Calculated properties

BaReF6 (R-3m) | r²SCAN | cell volume (hexagonal axes) 357.9 Å³ | number of atoms in the cell 24
sodium potassium chloride (NaKCl₂) (P4/mmm, #123) | MACE-MPA-0 (machine-learned potential) | cell volume 114.2 Å³ | number of atoms in the cell 4
lithium strontium nitride (LiSrN) (P4/nmm, #129) | r2SCAN+rVV10 | cell volume (Z = 2) 82.98 Å³
silver actinium lead selenide (AgAcPb₂Se₄) (I4/mmm, #139) | GGA-PBEsol | cell volume (Z = 2) 444.7 Å³
intermetallic Ta₄NbV₃Fe₄ (P2/m, #10) | PET-OMat-S (machine-learned potential) | cell volume 173.4 Å³ | number of atoms in the cell 12
GeSb₂Se₄ (R3m, #160) | rev-vdW-DF2 | cell volume (hexagonal axes, 21 atoms) 546.9 Å³
yttrium tungsten nitride (YWN₃) (C2/c, #15) | r²SCAN | cell volume 606.4 Å³ | number of formula units Z 8
anatase titanium dioxide (I4₁/amd, #141) | r²SCAN | cell volume 137.5 Å³ | number of formula units Z 4
germanium dioxide (GeO₂) (C222₁, #20) | SevenNet-0+D3(BJ) (machine-learned potential) | cell volume (Z = 8) 382.9 Å³ | volume per atom 15.95 Å³
hafnium gold tin nitride (Hf₄AuSnN₂) (P-6m2, #187) | OFR2 | cell volume 127.2 Å³ | number of atoms in the cell 8
rhodium germanide (Rh₂Ge) (P-62m, #189) | GGA-PBEsol | cell volume (Z = 3) 127.2 Å³ | volume per atom 14.14 Å³
germanium diselenide (GeSe₂) (Pbcn, #60) | r²SCAN | cell volume (Z = 4) 294.2 Å³ | volume per atom 24.52 Å³
Ce3Cu4As4O2 (I4/mmm) | r²SCAN | cell volume 446.9 Å³ | number of formula units Z 2
ZrRh2Cu (Fm-3m) | r2SCAN+D3(BJ) | cell volume 236.5 Å³ | number of formula units Z 4
intermetallic PtPdHgIn (Pmmm, #47) | optPBE-vdW | cell volume (Z = 1) 73.53 Å³
lithium hafnium bromide (Li₂HfBr₆) (P-31m, #162) | MACE-MPA-0+D3(BJ) (machine-learned potential) | cell volume 236.8 Å³ | number of formula units Z 1
intermetallic Ca₃Pd (Cmcm, #63) | r²SCAN | cell volume (16 atoms) 506.7 Å³ | volume per atom 31.67 Å³
Cu5GaRuV6O23 (P21) | r2SCAN+U+rVV10 | cell volume 805.7 Å³ | number of atoms in the cell 72
HfNb2CrC4 (C2/m) | MACE-MPA-0 (machine-learned potential) | cell volume (Z = 2) 176.5 Å³
LaNaOTe (P4/nmm, #129) | SevenNet-l3i5 (machine-learned potential) | cell volume (8 atoms) 193.8 Å³ | volume per atom 24.23 Å³
C₁₆H₄F₆P₂O₂ (P-1, #2) | HSE06+D3(BJ) | cell volume (Z = 1) 363.8 Å³
CsTlCu2Br3Cl (P1) | r2SCAN+SOC | cell volume (8 atoms) 272.4 Å³ | volume per atom 34.04 Å³
intermetallic Co₅NiIn₆ (Cmmm, #65) | PET-OMat-S (machine-learned potential) | cell volume (24 atoms) 368.1 Å³ | volume per atom 15.34 Å³
Ge3TeSe2 (Cmc21) | HSE06+D3 | cell volume 1146 Å³ | number of atoms in the cell 48 | volume per atom 23.87 Å³